Computed values

BaPt2InSn [P2_1/m, #11] / r²SCAN / DOS at EF with SOC: 0.56 per eV per atom
Sr3Pd4Sb4 [Immm, #71] / r²SCAN+rVV10 / DOS at EF with SOC: 0.41 per eV per atom
LaPd3Bi3 [P6_3/m, #176] / r²SCAN+rVV10 / DOS at EF with SOC: 0.62 per eV per atom
PaTaMn2H6 [R-3m, #166] / r²SCAN / DOS at EF with SOC: 0.05 per eV per atom
CaAu3Zn2 [Cmcm, #63] / r²SCAN / DOS at EF with SOC: 0.34 per eV per atom
Au2GeSb [R-3m, #166] / r²SCAN / DOS at EF with SOC: 0.42 per eV per atom
HfCo4Al3 [P4/mmm, #123] / r²SCAN / DOS at EF with SOC: 0.24 per eV per atom / E_coh (SOC): 4.92 eV per atom
CaHfAs2 [R-3m, #166] / r²SCAN / DOS at EF with SOC: 0.11 per eV per atom
HfTiFeIr [F-43m, #216] / r²SCAN / DOS at EF with SOC: 0.41 per eV per atom / E_coh (SOC): 6.05 eV per atom
Ca5Zn2Sn [I4/mcm, #140] / r²SCAN / DOS at EF with SOC: 0.71 per eV per atom
La2Mg4IrPt [Amm2, #38] / r²SCAN / DOS at EF with SOC: 0.58 per eV per atom / E_coh (SOC): 3.87 eV per atom
LaAuGe2 [Cmcm, #63] / r²SCAN / DOS at EF with SOC: 0.30 per eV per atom
Ta4Cr3 [P6/mmm, #191] / r²SCAN / DOS at EF with SOC: 0.74 per eV per atom / E_coh (SOC): 5.73 eV per atom
Mg2Au4GaSn [R-3m, #166] / r²SCAN / DOS at EF with SOC: 0.27 per eV per atom
Sr6AlSb2 [P-62m] / r²SCAN+rVV10 / DOS at EF with SOC: 0.32 per eV per atom
La2Ir3AuSi4 [P-4m2] / r²SCAN / DOS at EF with SOC: 0.51 per eV per atom
Rh2PtGa2 [P-3m1] / r²SCAN / DOS at EF with SOC: 0.42 per eV per atom
Mg6AuGa2 [P-62m] / r²SCAN / DOS at EF with SOC: 0.36 per eV per atom
Ca2TiPd3Sb4 [P-4m2, #115] / r²SCAN / DOS at EF with SOC: 0.28 per eV per atom
Ca2Au7Ge [P-4m2, #115] / r²SCAN / DOS at EF with SOC: 0.33 per eV per atom
ZnIn6Sn2 [C2/m, #12] / r²SCAN / DOS at EF with SOC: 0.42 per eV per atom
Sr2Sc2Sb2S [I4/mmm, #139] / r²SCAN+rVV10 / DOS at EF with SOC: 0.72 per eV per atom
AgAu14Sn [P4/mmm, #123] / r²SCAN / DOS at EF with SOC: 0.35 per eV per atom
Nb8Fe2PdSb4 [I-42m, #121] / r²SCAN / DOS at EF with SOC: 0.39 per eV per atom